Simulation summary

1. strontium iridium oxide (Sr2IrO5) in No. 62: r2SCAN+rVV10 net moment per formula unit 0.00 μB
2. calcium nickel germanide (CaNi2Ge2) in No. 139: DFT-PBEsol net magnetic moment 0.00 μB per formula unit